DFT results

compound & space group & case & theory & remark & result \\
\hline
Ag(100) on LaVO$_4$(011) & - & - & r²SCAN+rVV10 with HSE06 band edges & this method failed a lab check: a barrier's change between two metals on one substrate & n-type Schottky barrier height 0.775 eV; p-type Schottky barrier height 4.34 eV \\
Bi$_7$O$_{18}$Ta$_3$ & P1 & - & r2SCAN & signs depend on the cell's orientation & ionic Pockels tensor component r$_{33}$^ion 3.64 pm/V; ionic Pockels tensor component r$_{42}$^ion 3.21 pm/V; ionic Pockels tensor component r$_{12}$^ion 3.25 pm/V; ionic Pockels tensor component r$_{11}$^ion 2.87 pm/V; ionic Pockels tensor component r$_{62}$^ion -1.73 pm/V; ionic Pockels tensor component r$_{61}$^ion 1.58 pm/V \\
AlGaMg$_{14}$ & P$\bar{6}$m2 & - & r2SCAN & - & absorption cross section per unit volume of a small sphere in water from 400 to 700 nm 4.7 μm²/μm³; absorption cross section per unit volume of a small sphere in water from 700 to 1350 nm 1.3 μm²/μm³ \\
kesterite Ag$_2$SnTe$_4$Zn & - & F$_{Te}$, in the growth regime where the defect forms most readily & r²SCAN+rVV10 with HSE06 band edges & - & defect formation energy ΔH$_D$,q (q = +1, E$_F$ = E$_V$) 1.33 eV; defect formation energy ΔH$_D$,q (q = 0, E$_F$ = E$_V$) 1.98 eV; defect formation energy ΔH$_D$,q (q = -1, E$_F$ = E$_V$) 2.08 eV \\
quaternary Heusler CoCrFeGa & - & - & r2SCAN & - & electronic density of states at the Fermi level N(E$_F$) 0.33 per eV per atom \\
rutile (O$_2$Ti) & - & valence-band holes & HSE06 + spin-orbit coupling & - & 600 K Seebeck coefficient when doped to 1e+18 carriers per cubic centimeter 677 μV K⁻¹; 600 K Seebeck coefficient when doped to 1e+19 carriers per cubic centimeter 479 μV K⁻¹; 600 K Seebeck coefficient when doped to 1e+20 carriers per cubic centimeter 282 μV K⁻¹; 600 K Seebeck coefficient when doped to 1e+21 carriers per cubic centimeter 106 μV K⁻¹ \\
CrOSe$_2$U & C2/m & - & r2SCAN & - & EFG V$_{zz}$ (O) 2.64 ×10²¹ V/m²; oxygen electric field gradient (EFG) asymmetry parameter 0.12; O quadrupolar coupling magnitude 1.63 MHz; highest ν$_{NQR}$(O) 0.489 MHz \\
Ag$_4$Hg$_3$Se$_9$Sn$_2$ & P1 & electron carriers & HSE06 + spin-orbit coupling & - & 300 K Seebeck coefficient when doped to 1e+18 carriers per cubic centimeter -257 μV K⁻¹; 300 K Seebeck coefficient when doped to 1e+19 carriers per cubic centimeter -99 μV K⁻¹; 300 K Seebeck coefficient when doped to 1e+20 carriers per cubic centimeter -27 μV K⁻¹ \\
CMgO$_3$ & Pnma & - & r2SCAN & - & 44 component of the elastic stiffness tensor in Voigt notation 95.7 GPa; 55 component of the elastic stiffness tensor in Voigt notation 57.4 GPa; 66 component of the elastic stiffness tensor in Voigt notation 50.0 GPa \\
Cu$_3$Se$_2$ & R3m & - & r2SCAN & - & reflectivity for light of wavelength 450 nm 21 %; reflectivity for light of wavelength 550 nm 23 %; reflectivity for light of wavelength 633 nm 15 %; reflectivity for light of wavelength 650 nm 13 % \\
PrOs2Si2 & I4/mmm & - & r2SCAN & - & absorption cross section per unit volume of a small sphere in water from 400 to 700 nm 18 μm²/μm³; absorption cross section per unit volume of a small sphere in water from 700 to 1350 nm 9.1 μm²/μm³ \\
RuIrPd & P3m1 & - & r2SCAN & metallic, and in good metals electrons carry most of the heat & B/G ratio 2.22; longitudinal elastic wave velocity (v$_l$) 5.40 km/s; speed of sound (transverse waves) 2.86 km/s; mean sound speed 3.20 km/s; Debye temperature θ$_D$ 393 K; minimal lattice thermal conductivity (k$_{min}$) 1.1 W m⁻¹ K⁻¹ \\